Formula  Space group  Method  Result
YNi2Si2  I4/mmm  DFT (PBE)  unit cell volume 150.4 Å³; number of atoms in the cell 10
Ti2HfCN2  I4/mmm, tetragonal  MACE-MPA-0 (machine-learned potential)  unit cell volume 126.9 Å³; number of atoms in the cell 12
Mg2CoNiIr2  Cmcm, orthorhombic  DFT (r2SCAN)  unit cell volume (24 atoms) 349.9 Å³; volume per atom 14.58 Å³
CaFeNiSi2  I-4m2, tetragonal  DFT (r2SCAN)  unit cell volume (Z = 2) 154.5 Å³
B3Al5As3Sb5  R3m, rhombohedral  DFT (PBEsol)  unit cell volume (hexagonal axes, 48 atoms) 1086 Å³
TiW  Imma  PET-OMat-S (machine-learned potential)  unit cell volume 131.0 Å³; number of formula units Z 4
CaPtHg2  Cmcm, orthorhombic  DFT (r2SCAN)  unit cell volume (16 atoms) 357.1 Å³; volume per atom 22.32 Å³
Ca4MgCdP2As2  Cm, monoclinic  PET-MAD-S 1.6 (machine-learned potential)  unit cell volume (20 atoms) 489.8 Å³
TiPtAl  P63/mmc, hexagonal  MS0  unit cell volume 90.70 Å³; number of formula units Z 2; volume per atom 15.12 Å³
HfWTi2Si4  Pm, monoclinic  PET-MAD-S 1.6 (machine-learned potential)  unit cell volume 119.9 Å³; number of atoms in the cell 8; volume per atom 14.98 Å³
CsRbS  F-43m  DFT (r2SCAN)  unit cell volume 510.2 Å³; number of atoms in the cell 12; volume per atom 42.52 Å³
InGa6N2Sb5  R3m, rhombohedral  SevenNet-l3i5 (machine-learned potential)  unit cell volume (hexagonal axes, Z = 3) 1034 Å³